Calculated properties

According to r2SCAN meta-GGA, tin dissolved at low concentration in anti-CdI2-type Ta2C (remark: it replaces Ta) has a solution energy at the solubility limit of 2.93 eV and a change in volume on solute incorporation of 2.6 Å³ per solute atom.
According to r2SCAN meta-GGA, a dilute Ru solute in hexagonal WC (P-6m2) (remark: it replaces W) has a solution energy at the solubility limit of 0.83 eV and a change in volume on solute incorporation of -1.7 Å³ per solute atom.
At the r2SCAN meta-GGA level, a dilute Mn solute in A15 Mo3Al (Pm-3n) (remark: it replaces Al) shows a solution energy at the solubility limit of 0.33 eV, a change in volume on solute incorporation of 0.2 Å³ per solute atom and a magnetic moment of the solute atom of 3.5 μB.
At the r2SCAN meta-GGA level, a dilute P solute in LaFe9Si4 (I4/mcm) (remark: it replaces Si) shows a solution energy at the solubility limit of 1.52 eV and a change in volume on solute incorporation of -0.2 Å³ per solute atom.
At the r2SCAN meta-GGA level, aluminum dissolved at low concentration in La4Rh3 intermetallic (#220) (remark: it replaces La) shows a solution energy at the solubility limit of 0.91 eV and a change in volume on solute incorporation of -14.3 Å³ per solute atom.
At the r2SCAN meta-GGA level, dilute B incorporated on the Ge sublattice (B_Ge) in orthorhombic Ni2Ge shows a solution energy at the solubility limit of 0.81 eV and a change in volume on solute incorporation of -7.3 Å³ per solute atom.
According to r2SCAN meta-GGA, hafnium dissolved at low concentration in Ba2IrO4 (barium iridium oxide) (#139) (remark: it replaces Ir) has a solution energy at the solubility limit of -0.30 eV and a change in volume on solute incorporation of 8.9 Å³ per solute atom.
At the r2SCAN meta-GGA level, dilute Hf incorporated on the Mn sublattice (Hf_Mn) in ζ-Mn2N (#60) shows a solution energy at the solubility limit of 1.47 eV and a change in volume on solute incorporation of 5.9 Å³ per solute atom.